Simulation summary

Q: What does r²SCAN+U+rVV10 give for FeVO4 (space group P-1)?
A: The distance to the next valence band of its spin is 0.02 eV.

Q: What does r2SCAN meta-GGA give for Sc2ZrAl (space group P4/mmm)?
A: The theoretical band gap is 0.00 eV.